r²SCAN run on Pd4Cu5 in Immm, #71 finished: states at the Fermi level per eV per atom of its element (Pd 4d) = 0.43, states at the Fermi level per eV per atom of its element (Cu 3d) = 0.13
r2SCAN shifted to the HSE06 gap run on BaSiH6 in R-3m, #166 finished: refractive index at long wavelengths = 1.98, electronic permittivity = 3.93, refractive index at 589 nm = 2.05, birefringence at long wavelengths = 0.091, birefringence at 589 nm = 0.103, Abbe number = 22
PBEsol+DMFT run on WPd2Cd in R-3m, #166 finished: largest lasting moment of a d shell in the paramagnet = 0.019 μB, largest instantaneous moment of a d shell = 0.690 μB, mass enhancement of the quasiparticles = 1.016
r²SCAN run on MgCo3B2 in P6422 finished: quadrupole coupling size (B) = 0.795 MHz, highest NQR line (B) = 0.423 MHz
HSE06 with spin–orbit coupling run on KSrAsO4·8H2O in I4_1md, #109, free holes (remark: The holes are so heavy that they may hop rather than move in bands, which the calculation assumes) finished: highest power factor over relaxation time (300 K) = 2.9 ×10¹⁰ W/(m K² s), highest power factor over relaxation time (600 K) = 2.5 ×10¹⁰ W/(m K² s), highest power factor over relaxation time (900 K) = 1.9 ×10¹⁰ W/(m K² s)
r²SCAN run on BaIrCuAl5 in Imm2, #44 finished: phonon-limited resistivity at 300 K = 19.0 μΩ cm
optB88-vdW run on ordered Y2Si0.5Ge0.5Te in Cmmm, #65 finished: density of states within about 0.4 eV of the Fermi level = 0.309 states/eV per atom
r2SCAN+rVV10 run on K5Sb2As2 in C2/m, #12 finished: calculated band gap with spin-orbit coupling = 0.00 eV
HSE06 with spin–orbit coupling run on CdInAsS in R3m, holes finished: highest power factor over relaxation time (300 K) = 4.4 ×10¹⁰ W/(m K² s), highest power factor over relaxation time (600 K) = 15 ×10¹⁰ W/(m K² s), highest power factor over relaxation time (900 K) = 30 ×10¹⁰ W/(m K² s)
r2SCAN+rVV10 run on CsRb2AsS4 in I-42m, #121 finished: distance to the next valence band = 0.00 eV
r2SCAN+rVV10 run on UHfSe4 in C2/m, #12 finished: states at Fermi level with spin-orbit coupling = 0.37 per eV per atom
SCAN run on BaHfV2O8 in P-3m1, #164 finished: mean electron mass = 1.18 m_e
DFT-LDA run on beta-zinc pyrovanadate, shear strain of +5.4% between the [010] and [100] directions finished: calculated smallest direct gap = 2.476 eV
r2SCAN+rVV10 run on F-43m AlSb(110) on Pnma CaTiO3(001), fit 2 finished: work of separation = 0.877 J/m², shortest distance across = 1.78 Å, interface dipole = 1.44 eV
HSE run on hafnium germanate in I4_1/amd, #141 finished: calculated band gap = 6.26 eV
HSE06+D3 run on ZrTeSe in P3m1, #156 finished: energy of formation = -1.29 eV/atom
r²SCAN run on Sc4PdAg2Al in R-3m, #166 finished: plasma frequency = 4.05 eV, rms Fermi velocity = 4.06 ×10⁵ m/s, resistivity times mean free path = 12.9 ×10⁻¹⁶ Ω m², lowest plasma frequency = 3.50 eV, highest plasma frequency = 4.30 eV, resistivity times mean free path along best axis = 11.6 ×10⁻¹⁶ Ω m²
r²SCAN run on Y2PtGe3 in Fmmm, #69 finished: mean interband ε2 from 800 to 2500 nm = 17
r2SCAN+rVV10 with HSE06 band edges run on RbMgAsI6 in P312, #149, point defect I_i, chemical potential limit: equilibrium with host decomposition phases finished: formation energy with Fermi level in mid gap = 0.88 eV
WC run on AgAuO2 in Pmmm, #47 finished: energy of formation = -0.08 eV/atom
r²SCAN run on Sr2PtTiO6 in P21/c, at 300 K finished: cubic forces at classical thermal displacements percent of harmonic = 15, four phonon percent of heat carrying phonons scattering = 12, tunnelling percent of conductivity = 16
r2SCAN with spin–orbit coupling run on Ba2CuN2 in I4/mmm, #139 finished: orbital moments (spins along c, Cu) = 0.012 μB, orbital moments (spins along a, Cu) = 0.021 μB
r2SCAN with HSE06 band edges run on spinel magnesium orthogermanate, point defect Ge_i, at the defect's most favorable μ limit (remark: further charges may be stable) finished: formation energy with Fermi level in mid gap = 4.66 eV
r²SCAN run on Ru2SbTe3 in Pm, #6 finished: plasma frequency = 2.01 eV, rms Fermi velocity = 3.65 ×10⁵ m/s, resistivity times mean free path = 46.0 ×10⁻¹⁶ Ω m², lowest plasma frequency = 1.54 eV, highest plasma frequency = 2.61 eV, resistivity times mean free path along best axis = 26.0 ×10⁻¹⁶ Ω m²
LDA+U run on FeS6F2 in P-1, spins ferromagnetic finished: largest spin moment on one atom = 3.581 μB
r²SCAN run on AuSiP (11-20) surface in R3m, #160, AuSiP termination above AuSiP finished: surface energy = 0.88 J/m2
r²SCAN run on TlReF6 in C2/m, #12 finished: sizes of spin moments (with spin-orbit coupling, Re) = 0.88 μB, net spin moment (with spin-orbit coupling) = 1.94 μB per formula unit
HSE06 with r2SCAN's spin-orbit shift run on bilayer with TeO2 on top of BiTeCl finished: calculated lower sheet's gap = 1.54 eV, calculated upper sheet's gap = 3.67 eV
r2SCAN with HSE06 band edges run on Ba2HfO4 in I4/mmm, #139, point defect F_O, Wyckoff position 4e (0, 0, 0.16), at the chemical potential limit most favorable to the defect finished: formation energy with Fermi level at valence band top (charge +1) = -3.53 eV, formation energy with Fermi level at valence band top (charge 0) = 1.32 eV
r2SCAN+U+rVV10 run on C3H7MnNO7 in P2_12_12_1, #19 finished: Neel temperature = 12 K, mean field temperature = 17 K, Curie Weiss temperature = -17 K, magnon bandwidth = 1.7 meV, fastest magnon speed = 1.0 km/s, slowest magnon speed = 0.72 km/s
r2SCAN+rVV10 run on DySI in Pmmn finished: energy of formation = -2.08 eV/atom
r2SCAN+rVV10 run on NaCl-type thulium antimonide (110) surface, TmSb termination above TmSb finished: work function = 4.14 eV